Formula  Symmetry  Functional  Electron mass (along b) [m_e]  Electron mass (along a) [m_e]  Electron mass (along c) [m_e]
ZrAs2O7  Pnnm  DFT-r2SCAN  0.50  0.50  0.61